Simulation summary

| crystal | symmetry | method | result |
|---|---|---|---|
| hexagonal YNi2Al3 | P6/mmm, #191 | GGA-PBEsol | volume of the conventional unit cell 279.6 Å³; number of atoms in the cell 18 |
| cubic Ga4PAs3 | P-43m, #215 | GGA-PBEsol | cell volume V 175.9 Å³; number of formula units Z 1 |